DFT results

We ran r2SCAN meta-GGA on N on O's site next to Si on Hf's site in monoclinic HfO2 (P21/c) (remark: some electrons of N_O–Si_Hf(-2) may be the host's own) and found that its complex binding energy for (N$_{\mathrm{O}}$-Si$_{\mathrm{Hf}}$)$^{2-}$ from N$_{\mathrm{O}}^{-}$ + Si$_{\mathrm{Hf}}^{-}$ (energy released on pairing) is -0.20 eV.

When a defect pair of germanium incorporated on the zirconium sublattice and gallium incorporated on the zirconium sublattice in baddeleyite (zirconia) is calculated with HSE06 hybrid DFT (remark: a level of Ga_Zr–Ge_Zr may be missing), the complex binding energy for E$_F$ = E$_v$ + E$_g$/2 (energy released on pairing) is 0.34 eV and the complex binding energy for neutral pair from neutral constituents (energy released on pairing) is 0.43 eV.

When a defect pair of zirconium incorporated on the aluminum sublattice and zinc incorporated on the aluminum sublattice in 2H-aluminum nitride is calculated with HSE06 hybrid DFT, the complex binding energy for (Zn$_{\mathrm{Al}}$-Zr$_{\mathrm{Al}}$)$^{+}$ from Zn$_{\mathrm{Al}}^{0}$ + Zr$_{\mathrm{Al}}^{+}$ (energy released on pairing) is 0.17 eV, the complex binding energy for (Zn$_{\mathrm{Al}}$-Zr$_{\mathrm{Al}}$)$^{0}$ from Zn$_{\mathrm{Al}}^{-}$ + Zr$_{\mathrm{Al}}^{+}$ (energy released on pairing) is 0.65 eV and the complex binding energy for (Zn$_{\mathrm{Al}}$-Zr$_{\mathrm{Al}}$)$^{-}$ from Zn$_{\mathrm{Al}}^{-}$ + Zr$_{\mathrm{Al}}^{0}$ (energy released on pairing) is 0.20 eV.

We ran PBE0 on a defect pair of strontium incorporated on the hafnium sublattice and lanthanum incorporated on the hafnium sublattice in ordered Hf$_{0.5}$Zr$_{0.5}$O$_2$ (Pc, No. 7) (an ordered alloy) (remark: the host may rearrange around La_Hf–Sr_Hf(+1); the host may rearrange around Sr_Hf(+1)) and found that its complex binding energy for (La$_{\mathrm{Hf}}$-Sr$_{\mathrm{Hf}}$)$^{+}$ from La$_{\mathrm{Hf}}^{0}$ + Sr$_{\mathrm{Hf}}^{+}$ (energy released on pairing) is 0.18 eV.

We ran HSE06 hybrid DFT on Mg on Zn's site next to a vacancy of In in InGaZnO4 (P2/m) (an ordered alloy) (remark: Mg_Zn–v_In(-2) can rearrange into a lower defect; Mg_Zn–v_In can rearrange into a lower defect) and found that its complex binding energy for E$_F$ = E$_v$ + E$_g$/2 (energy released on pairing) is -0.01 eV.

When a defect pair of an interstitial hydrogen atom and phosphorus incorporated on the silicon sublattice in low quartz (silica) is calculated with r2SCAN meta-GGA, the complex binding energy for (P$_{\mathrm{Si}}$-H$_{\mathrm{i}}$)$^{0}$ from P$_{\mathrm{Si}}^{+}$ + H$_{\mathrm{i}}^{-}$ (energy released on pairing) is 2.12 eV.

When a defect pair of oxygen incorporated on the carbon sublattice and oxygen incorporated on the carbon sublattice in 4H-silicon carbide is calculated with HSE06 hybrid DFT, the complex binding energy for E$_F$ = E$_v$ + E$_g$/2 (energy released on pairing) is 0.29 eV, the complex binding energy for n-type limit, E$_F$ = E$_c$ (energy released on pairing) is 1.40 eV and the complex binding energy for neutral pair from neutral constituents (energy released on pairing) is 1.33 eV.